DFT results

[r²SCAN] Ba3PbV4O14 [P-1]: lead electric field gradient (Vzz) = -18.7 ×10²¹ V/m², η of the EFG at Pb = 0.90